First-principles data

| Crystal | Space group | Case | Functional | Remark | Result |
|---|---|---|---|---|---|
| La3AgO6 | P2/m | F on O's site, site 2l at 0.5 0.25 0.5, in equilibrium with the phases into which the crystal would decompose | r2SCAN with HSE06 band edges | further charges may be stable | energy of formation for net charge +1 with the electron chemical potential at the VBM -1.25 eV |
| Sn$_{2}$Ge$_{3}$SeTe$_{4}$ | R3m, rhombohedral | -1.6% biaxial strain parallel to (11-20) | r2SCAN+rVV10 | - | ε$_{zz}$ (z normal to the (11-20) plane) 0.775 % |
| zinc-blende SiGe | - | - | PBE0-1/3 | - | theoretical min. direct gap 3.833 eV |
| neodymium tungsten oxide (Nd$_{2}$W$_{3}$O$_{12}$) | C2/c, monoclinic | - | r2SCAN | - | C$_{11}$ 130 GPa; C$_{12}$ 34.3 GPa; C$_{13}$ 47.0 GPa; C$_{22}$ 118 GPa; C$_{23}$ 49.5 GPa; C$_{33}$ 126 GPa |
| Bi$_{2}$Ge$_{2}$Se$_{5}$ | P-3m1, trigonal | V$_\text{Se}$, Wyckoff position 2d (1/3, 2/3, 0.41) | r2SCAN+rVV10 with HSE06 band edges | further charges may be stable; By its imaginary polar vibration the perfect crystal would distort at 0 K, and these numbers are for the undistorted form | (2+/+) double donor level above the valence band 0.51 eV; (2+/+) double donor level below the conduction band 0.27 eV; (+/0) donor level above the valence band 0.54 eV; (+/0) donor level below the conduction band 0.25 eV |
| intermetallic Sr$_{2}$Ni$_{5}$Zn$_{5}$ | Pmmm, orthorhombic | - | r2SCAN | - | Sr 4d PDOS at E$_{F}$ (states/eV/Sr atom) 0.37; Ni 3d PDOS at E$_{F}$ (states/eV/Ni atom) 0.47; Zn 3d PDOS at E$_{F}$ (states/eV/Zn atom) 0.011 |
| lanthanum tantalum oxide (LaTa$_{3}$O$_{9}$) | Pnma, orthorhombic | neutral V$_\text{La}$, La-rich limit | r2SCAN | - | formation enthalpy 13.8 eV |
| Zn(OH)F | Pnma, orthorhombic | - | r2SCAN | - | K$_{0}$ 80 GPa |
| cadmium zinc telluride (CdZnTe$_{2}$) | P-4m2, tetragonal | - | HSE06 | - | theoretical band gap with SOC 1.54 eV |
| intermetallic CrPd$_{4}$Au$_{2}$ | P1, triclinic | - | r2SCAN | - | total magnetic moment per atom 0.0 μB per atom |
| L21 MnCo$_{2}$Sn | - | -3% biaxial strain parallel to (001) | r2SCAN | - | frequency of the lowest Γ-point optical mode (negative values denote imaginary frequencies) 197.7 cm^-1 |
| rhombohedral Sr$_{3}$P$_{2}$O$_{8}$(01-12)/hexagonal AlN(11-20) | - | - | r2SCAN+rVV10 with HSE06 band edges | - | VBO (Sr$_{3}$P$_{2}$O$_{8}$ relative to AlN) -1.65 eV; CBO (Sr$_{3}$P$_{2}$O$_{8}$ relative to AlN) 0.238 eV |
| monoclinic ZrPN3 | #15 | conduction-band electrons | HSE06 + spin-orbit coupling | - | max. power factor/τ (T = 300 K) 14 ×10¹⁰ W/(m K² s); max. power factor/τ (T = 600 K) 28 ×10¹⁰ W/(m K² s); max. power factor/τ (T = 900 K) 36 ×10¹⁰ W/(m K² s) |
| monoclinic aluminum chloride | #12 | - | r2SCAN+rVV10 | - | K$_{0}$ 24 GPa |
| Ca(OH)$_{2}$-II | - | - | r2SCAN | - | conduction-band effective mass 0.50 m0 |
| scandium platinum aluminum germanide (Sc$_{2}$Pt$_{4}$AlGe) | Amm2, orthorhombic | - | r2SCAN | - | modulus of rigidity 62.4 GPa; E-modulus 166 GPa; Poisson's coefficient ν 0.33; D$_{calc}$ 12.2 g cm⁻³; B 164 GPa; universal elastic anisotropy index 1.4 |
| intermetallic HfTiRh$_{6}$ | P4/mmm, tetragonal | - | PBEsol | - | cell volume per atom 14 Å3/atom |
| actinium bromide (AcBr$_{3}$) | P6$_{3}$/m, hexagonal | 600 K | r2SCAN+rVV10 | - | lattice thermal conductivity (k$_{L}$) 0.87 W/m-K; κ$_{L}$ (isotopically pure) 0.87 W/m-K; κ$_{L}$ at 100 nm grain size 0.75 W/m-K; lattice heat diffusivity 0.70 mm²/s; volumetric specific heat at constant volume 1.24 MJ/(m³ K); C$_{v}$-weighted anharmonic phonon linewidth as % of frequency 4.2 |
| orthorhombic CaZrO$_{3}$ | - | La$_\text{Ca}$, under the most favorable growth conditions for the defect | r2SCAN with HSE06 band edges | further charges may be stable | energy of formation for net charge +1 with the electron chemical potential at the VBM -4.60 eV |
| intermetallic AgAl$_{4}$ | I4/mmm, tetragonal | - | r2SCAN | - | smallest aluminum–aluminum separation d$_{min}$ 2.82 Å; d$_{NN}$(Ag–Al) 2.84 Å |
| magnesium molybdenum oxide (MgMo$_{2}$O$_{5}$) | Cmcm, orthorhombic | - | r2SCAN+U | - | modulus of rigidity 59.5 GPa; E-modulus 160 GPa; Poisson's coefficient ν 0.34; D$_{calc}$ 4.89 g cm⁻³; B 164 GPa; universal elastic anisotropy index 0.60 |
| neodymium samarium copper oxide (NdSm$_{3}$Cu$_{2}$O$_{8}$) | P4mm, tetragonal | - | r2SCAN | 4f levels left out | E$_{hull}$ 1 meV per atom; D$_{calc}$ 7.63 g cm⁻³; total mag. moment w/o 4f contribution 0.00 μB per formula unit |
| Co28Ni | I-43m | - | r2SCAN | - | K$_{0}$ 218 GPa |
| tin germanide (SnGe$_{3}$) | Cm, monoclinic | Bi$_\text{Ge}$ (site 10 of 12), on 1 of 36 sublattice sites | optB88-vdW | doubtful: it includes the strain energy of another functional's geometry | substitution energy E$_{sub}$ 0.7 eV |